First-principles data

Task: estimate the r²SCAN+rVV10 result for BaSrAu [I4mm].
Answer: theoretical E_g (with SOC) 0.00 eV

Task: estimate the HSE06 result for the (001) surface plane of Sc₃GeTe₂ [Fddd] (film 12.0 angstroms in thickness).
Answer: N(E) within ~0.2 eV of E_F 0.488 states/eV per atom

Task: estimate the vdW-DF2 result for Ba₂MgF₆ [I4/mmm] (remark: doubtful).
Answer: directionally averaged hole effective mass (harmonic mean) 3.123 m_0

Q: What does r2SCAN give for La₂TeO₅ [P2₁/c]?
A: The principal EFG component V_zz at the Te site is -39.9 ×10²¹ V/m² and the η_Q(Te) is 0.22.